First-principles data

Formula  Space group  Theory  States at Fermi level [per eV per atom]
orthorhombic Y₃Cu₂Ga  #63  r2SCAN  0.725